compound; space group; functional; elastic constant (C24) [GPa]; elastic constant (C25) [GPa]; elastic constant (C26) [GPa]; elastic constant (C34) [GPa]; elastic constant (C35) [GPa]; elastic constant (C36) [GPa]
ZnAuF5; P-1, No. 2; DFT-r2SCAN; -1.9; -2.8; -7.0; 3.7; -10.8; -8.8